DFT results

Ta6Ni16Ge7 (space group Fm-3m) by r2SCAN meta-GGA -> magnetic moment 0.0 μ_B/atom
triclinic Cl8 Cs1 Mn1 Pb2 (space group P-1) by r2SCAN+U+rVV10 -> magnetic moment 0.0 μ_B/atom
tetragonal La2 P4 Pd1 Rh3 (space group P-4m2) by r2SCAN meta-GGA -> magnetic moment 0.0 μ_B/atom
orthorhombic Fe2 Hf2 Zn1 (space group Immm) by r2SCAN meta-GGA -> magnetic moment 0.0 μ_B/atom
Hg2Cd2ZnTe5 (space group I-4m2) by r2SCAN meta-GGA -> magnetic moment 0.0 μ_B/atom
tetragonal Sc3 Y1 Zn4 (space group P4/mmm) by r2SCAN meta-GGA -> magnetic moment 0.0 μ_B/atom
monoclinic Fe5 Pd7 (space group C2/m) by r2SCAN meta-GGA -> magnetic moment 1.5 μ_B/atom
rhombohedral Co1 F6 Fe1 (space group R-3) by r2SCAN meta-GGA -> magnetic moment 0.1 μ_B/atom
Fe5Ga4Si (space group P4/mmm), on the lattice of Fe5Al4Si by HSE06 hybrid DFT -> magnetic moment 0.6 μ_B/atom
rhombohedral Ge3 Ir2 Te3 (space group R-3) by r2SCAN meta-GGA -> magnetic moment 0.0 μ_B/atom
Y5Co2O12 (space group P1) by r2SCAN+U -> magnetic moment 0.0 μ_B/atom
tetragonal Ag4 Ca1 Ga2 (space group I4/mmm) by r2SCAN meta-GGA -> magnetic moment 0.0 μ_B/atom
rhombohedral Co1 Fe3 Si4 (space group R3) by r2SCAN meta-GGA -> magnetic moment 0.4 μ_B/atom
Sr2CePuN4 (space group P2/m) by r2SCAN meta-GGA -> magnetic moment 0.0 μ_B/atom
orthorhombic As2 Rb2 Sn1 (space group Ibam) by r2SCAN meta-GGA -> magnetic moment 0.0 μ_B/atom
Na2ZnSiO4 (space group Pc) by HSE06 hybrid DFT -> magnetic moment 0.0 μ_B/atom
NaCl-type GdS by r2SCAN meta-GGA -> magnetic moment 0.0 μ_B/atom
orthorhombic O4 Sn1 Ti1 (space group Cmm2) by r2SCAN meta-GGA -> magnetic moment 0.0 μ_B/atom
orthorhombic Am2 B3 Na3 O9 (space group Amm2) by r2SCAN meta-GGA -> magnetic moment 0.0 μ_B/atom
trirutile-type Li2MoF6 by r2SCAN meta-GGA (remark: the magnetic order is undecided) -> magnetic moment 0.2 μ_B/atom
Mg2 Ni2 Sc3, film with its surfaces parallel to the (110) planes, ~11 Å thick, indexed on the ordered crystal's axes, outermost Mg replaced by In by HSEsol -> magnetic moment 0.0 μ_B/atom
triclinic Cr1 Mg1 Mn5 O24 P6 (space group P1) by r2SCAN+U -> magnetic moment 0.2 μ_B/atom
monoclinic Ba1 F12 Rb2 V3 (space group C2/m) by r2SCAN+U -> magnetic moment 0.4 μ_B/atom
monoclinic Na2 Ni1 O4 Tl1 (space group P2/m) by r2SCAN+U -> magnetic moment 0.0 μ_B/atom
monoclinic Fe1 La1 O6 W1 (space group Pc) by r2SCAN+U -> magnetic moment 0.0 μ_B/atom
AgScSe2 (space group P-3m1) by r2SCAN meta-GGA -> magnetic moment 0.0 μ_B/atom
tetragonal Fe4 S1 Te3 (space group P4mm), (001) biaxial strain, ε∥ = +4.5%, ε⊥ = 0 by rev-vdW-DF2 -> magnetic moment 0.5 μ_B/atom
orthorhombic Co5 Ti3 (space group Cmmm) by r2SCAN meta-GGA -> magnetic moment 0.6 μ_B/atom
rhombohedral In1 O4 W4 (space group R-3m) by r2SCAN meta-GGA -> magnetic moment 0.0 μ_B/atom
orthorhombic Ca1 Nb1 Ni10 (space group Pmmm) by r2SCAN meta-GGA -> magnetic moment 0.3 μ_B/atom
CoC4N2H4I2 (space group Cmmm) by HSE06 hybrid DFT -> magnetic moment 0.1 μ_B/atom
In3PS3 (space group Pmn21) by LAK -> magnetic moment 0.0 μ_B/atom